Calculated properties

C8H11Cl3CuN4O3 (P-1) was studied in HSE06, where its calculated minimum vertical gap between the valence and conduction bands equals 3.21 eV.

Within r²SCAN+rVV10, Cs2KP (P6_3/mmc) is found to have an energy spacing of the two uppermost valence bands of 0.00 eV.

Within r2SCAN, Ni3Zn (I4/mmm) is found to have a largest atomic magnetic moment of 0.72 Bohr magnetons, a volume magnetization μ0M of 0.41 T, an absolute value of the spin polarization at EF of 62 % and a ferromagnetic stabilization energy relative to the lowest competing magnetic order of 34 meV per magnetic atom.

FeLaNiP2 (I-4m2) was studied in r2SCAN, where its volume dependence of the magnetic moment, ∂ln m/∂ln V equals 1.12 and its bulk modulus B equals 104 GPa.

Li8O6Re (R-3) was studied in r2SCAN, where its average volume per atom equals 8.4 Å^3/atom.

IrMgPtZn (F-43m) was studied in r2SCAN, where its bulk modulus K equals 182 GPa.

Al3Cu3Ti2 (Pmmm) was studied in r2SCAN, where its average volume per atom equals 14.1 Å^3/atom.

Within v2-sregTM, As2In6PSb3 (P3m1) is found to have a calculated VBM–CBM gap of 0.00 eV.

C5H3N3O5 (Pna2_1) was studied in r²SCAN with spin–orbit coupling, where its spin splitting of the valence band equals 0.00 meV and its spin splitting of the conduction band equals 0.00 meV.

Cl4Cs2F2Ir (C2/m) was studied in HSE06, where its calculated VBM–CBM gap equals 1.67 eV.

O13Te5Tm2 (P-1) was studied in HSE06 (remark: 4f levels left out), where its calculated minimum vertical gap between the valence and conduction bands equals 4.29 eV, its calculated band gap in the presence of spin-orbit coupling equals 4.13 eV and its calculated minimum direct band gap with spin-orbit coupling equals 4.25 eV.

Within r2SCAN, SrSi2O5 (Cmce) is found to have a ⟨V_Bader⟩(Sr) of 15.2 Å^3, a ⟨V_Bader⟩(Si) of 2.7 Å^3 and a ⟨V_Bader⟩(O) of 12.3 Å^3.

Hf3IrSb2Zr3 (P-62m) was studied in r2SCAN, where its bulk modulus K equals 131 GPa.

Within r²SCAN+D3(BJ), HfS2 (P6_3/mmc) (on the lattice of TiS2) is found to have a calculated lowest direct band-gap energy E_dir of 1.128 eV.

BaH6Mg2 (P4/mmm) was studied in vdW-DF-C09, where its lowest zone-center optical phonon frequency (negative if imaginary) equals 152.5 1/cm.

HfZrTi (P63/mmc) was studied in r2SCAN, where its wavelength of the reflectance dip equals 420 nm and its R_min at the reflectivity dip equals 55 %.